Calculated properties

r2SCAN+U gives murdochite-type Ni6MnO8 [Fm-3m] a shear modulus of 95.7 GPa, a modulus of elasticity in tension of 245 GPa, a Poisson coefficient of 0.28, a mass per unit volume of 6.14 g cm⁻³, a bulk modulus under hydrostatic loading of 185 GPa and an A_U of 0.04.
DFT-PBEsol predicts that the (110) intermetallic YRuRhSn surface [F-43m] (9.2 Å film) has a vacuum work function of 3.88 eV.
DFT-PBEsol gives the calcium silver magnesium silicide CaAgMgSi2 [I-4m2] a min. optical phonon freq. at Γ (imag. as negative) of 118.2 1/cm.
r2SCAN+D3(BJ) predicts that a neutral S vacancy (site 2 of 5) in Hf4ZrS10 [P-3m1] (60-atom cell) has an average displacement of first-nearest-neighbor atoms away from the defect site of 0.067 Å and a max. displacement of host atoms of 0.068 Å.
DFT (r2SCAN) gives the manganese chromium vanadium selenide MnCrVSe4 [Cm] (at 600 K) an ω at 50% κ_ph accumulation of 55 1/cm and an ω at 90% κ_ph accumulation of 118 1/cm.
r2SCAN shifted to the HSE06 gap predicts that the cesium lead vanadium oxide Cs2PbV2O7 [R-3m] has a refractive index n (λ → ∞) of 1.87, an optical permittivity ε_opt of 3.49, a real refractive index (589 nm) of 1.92, an optical birefringence (λ → ∞) of 0.101, a Δn at 589 nm of 0.110 and an Abbe number (ν_d) of 22.
HISS gives Ag4Br2I5Cl [Cm] (remark: doubtful: it includes the strain energy of another functional's geometry) a formation energy referenced to the Pm phases of Ag2BrCl3 and Ag2BrI3 of -28.53 meV per atom.
r2SCAN+rVV10 predicts that the silver cadmium aluminum telluride AgCdAlTe3 [I-42d] (temperature: 300) has a κ_L along the highest-κ direction at room temperature (r2SCAN, BTE) of 1.66 W m⁻¹ K⁻¹, a κ_L (avg., isotopically pure, 300 K, r2SCAN-BTE) of 1.58 W m⁻¹ K⁻¹, a four-phonon contribution to the total scattering rate of heat-carrying phonons at room temperature (BTE, r2SCAN) of 21.7 %, a cutoff MFP giving half of the total lattice thermal conductivity at room temperature by the BTE with the r2SCAN meta-GGA of 118.4 nm, a lattice contribution to the thermal conductivity along a at room temperature (Boltzmann transport, r2SCAN functional) of 1.66 W m⁻¹ K⁻¹ and a b-axis κ_l at room temperature obtained by solving the BTE with the r²SCAN functional of 1.66 W m⁻¹ K⁻¹.
DFT (r2SCAN) predicts that intermetallic MgAl2 [I41/amd] has a superconducting gap Δ of 0.16 meV, a superconducting gap spread of 25 %, a London penetration length of 27 nm, a coherence length of 1100 nm, a phonon-enhanced Sommerfeld coefficient of 4.0 mJ/(K² mol of formula units) and a D(E_F) including both spins of 0.38 per eV per atom.
hybrid DFT (HSE06) gives K8SiTe3F6 [Pm-3m] a net magnetization of 0.00 μB/atom.
PET-OMat-S (machine-learned potential) predicts that Al6PAs2Sb3 [P3m1] (+0.75% biaxial strain in the (0001) plane) has an E_strained − E_unstrained of 1.173 meV per atom and a mean in-plane stress (negative in compression) of 0.944 GPa.
DFT (r2SCAN) gives the scandium silver arsenide ScAgAs2 [P4/nmm] a mass per unit volume of 6.71 g cm⁻³.